Simulation summary

(101) bilayer Ruddlesden-Popper Sr₃Mo₂O₇ surface by r2SCAN → surface energy 1.2 J/m2
(0001) trigonal MnAs₂O₆ surface (P3̄1m) by r2SCAN+U → surface energy 1.0 J/m2
(211) tetragonal SrCoGa₆ surface (P4/mmm), spin-paired calculation by r2SCAN → surface energy 1.0 J/m2
(101̄0) hexagonal BaCa₃Pd surface (P6₃/mmc), film thickness 21.1 Å by PBEsol → surface energy 0.4 J/m2
(133̄) monoclinic Ti₈P₉ surface (C2/m) by r2SCAN → surface energy 1.2 J/m2
(001) tetragonal MgP₂ surface (P4₃2₁2), top layer Mg, then P by r2SCAN → surface energy 0.6 J/m2
(101) low-temperature Co₃Sn₂ surface, top layer Sn, then Co₂Sn by r2SCAN → surface energy 1.2 J/m2
SrCuIn3 (I4mm), (100) surface, 9.0 Å film by r2SCAN+SOC (remark: doubtful: it includes the strain energy of another functional's geometry) → surface energy 0.8 J/m2
(100) tetragonal LaHf₂Ir₂ surface (I4/mmm), film thickness 4.5 Å by HSE06 (remark: doubtful: it includes the strain energy of another functional's geometry) → surface energy 1.6 J/m2
(123) orthorhombic Fe₅Co₆Al surface (Immm) by RPBE → surface energy 2.1 J/m2
(101̄1) hexagonal CaMg₃ surface (P6₃/mmc), film thickness 7.9 Å by HSE06 (remark: doubtful: it includes the strain energy of another functional's geometry) → surface energy 0.7 J/m2
Sc4Tc2AlSi (P4/mmm), (112) surface by r2SCAN → surface energy 1.6 J/m2
RhCu4Al5 (P4/m), (110) surface, 4.6 Å film by vdW-DF-C09 (remark: doubtful: it includes the strain energy of another functional's geometry) → surface energy 2.0 J/m2
(041) orthorhombic Mn₂Pt₅Ga surface (Pbam) by r2SCAN → surface energy 1.6 J/m2
(0001) trigonal KAl(SO₄)₂ surface (P3̄m1) by r2SCAN (remark: may be polar) → surface energy 1.1 J/m2
(112) tetragonal HfCuGe surface (I4/mmm) by r2SCAN → surface energy 1.6 J/m2